{"compound": "CsMo3S3", "space_group": "P63/m", "method": "r2SCAN+rVV10", "unit cell volume [Å³]": 327.3, "number of formula units Z": 2}
{"compound": "barium bromoiodide (BaIBr)", "space_group": "F-43m", "method": "rVV10", "volume of the conventional unit cell [Å³]": 515.4, "number of atoms in the cell": 12, "volume per atom [Å³]": 42.95}
{"compound": "TiTaSi4", "space_group": "Amm2", "method": "PBEsol", "unit cell volume (12 atoms) [Å³]": 171.1}
{"compound": "CaPbSn2O6", "space_group": "I-42m", "method": "PBE+D3", "cell volume V [Å³]": 272.3, "number of atoms in the cell": 20, "volume per atom [Å³]": 13.61}